Computed values

At the HSE06 hybrid DFT level, a missing O atom in Lu2O2(O2) [C2/m] (atomic position 4i: 0.4, 0, 0.55) (remark: further charges may be stable) shows a transition level above valence band (0/-1) of 3.05 eV, a transition level below conduction band (0/-1) of 2.88 eV, a transition level above valence band (-1/-3) of 3.34 eV, a transition level below conduction band (-1/-3) of 2.59 eV, a transition level above valence band (-3/-4) of 3.65 eV and a transition level below conduction band (-3/-4) of 2.27 eV.
According to r2SCAN+rVV10, Na2Y(CO3)2(OH) [C2/c] has a hole mass (along b) of 17 m_e.
At the r2SCAN+DMFT at 600 K with no U on the anions, paramagnetic, from the conductivity under 0.5 eV level, Sc7Ti4N12 [C2/m] (double counting: following, bands: r2scan, kelvin: 600, wavelength: 5000) shows a plasma energy of the conductivity under 0.5 eV by DMFT of 2.93 eV.
According to HSE06 hybrid DFT, orthorhombic CaF2 has a calculated band gap of 10.0 eV. Experiment gives CaF2 (Fm-3m) a band gap of 12.6 eV.
At the r2SCAN meta-GGA level, Sr7Hf(BO3)6 [R-3] shows a volume of 13 Å³ per atom.
According to r2SCAN+rVV10, Rb3TlAt4 [R-3m] has a calculated band gap of 2.9 eV.
At the DFT (PBEsol) level, B2PAs [P3m1] (under biaxial strain of +2.4% in the (0001) plane) shows a lowest optical phonon at the zone centre (negative if imaginary) of 167.6 cm⁻¹, a mean electronic relative permittivity of 9.565 and a long-wavelength refractive index (mean over directions) of 3.093.
According to PBEsol+DMFT, Te substituting for Br (next to 2 Ge and 1 Mn) in Mn2GeBr6 [C2/m] (1 in 24) has a largest lasting moment of a d shell in the paramagnet of 4.869 μB and a largest instantaneous moment of a d shell of 4.882 μB.
At the PET-OMat-S (machine-learned potential) level, Hf4AgN2S [P-6m2] shows a lowest optical phonon at the zone centre (negative if imaginary) of 55.25 cm⁻¹.
At the r2SCAN+rVV10 level, CoAl(110)/molybdenum disilicide-type MoSi2(001) shows a work of separation of 3.74 J/m², a work of adhesion (at most twice the metal's surface energy) of 3.74 J/m², a contact angle of 66 degrees and a spacing of 1.85 Å.
According to r2SCAN+rVV10 with HSE06 band edges, an In dopant on a Cd site in RbCdCl3 [Pnma] (in the growth environment that most promotes this defect) (remark: further charges may be stable) has a formation energy with Fermi level in mid gap of -0.30 eV.
According to r2SCAN meta-GGA, CaTa2Rh3 [P4/mmm] has an absorption of a small sphere in water (400 to 700 nm) of 13 μm²/μm³ and an absorption of a small sphere in water (700 to 1350 nm) of 5.7 μm²/μm³.